DFT results

HSE06+BSE gives AlBN2 in R3m (+0.8% uniaxial strain along [0001]) a refractive index at 589 nm with excitons of 2.276. HSE06+BSE gives Na$_2$BrCl in P4/mmm a refractive index at 589 nm with excitons of 1.833.